Simulation summary

[HSE06, as a correction to r²SCAN+rVV10] SrZnOTe (P63mc), (10-10) surface: surface HSE06-calculated ionization energy (IE) = 4.94 eV, surface hybrid-functional (HSE06) electron affinity at the most stable facet = 1.88 eV
[HSE06, with the vacuum from r²SCAN+rVV10] (001) triclinic Nb3VO6(SO4)4 surface (P1): surface HSE06-calculated ionization energy (IE) = 10.52 eV, surface hybrid-functional (HSE06) electron affinity at the most stable facet = 7.64 eV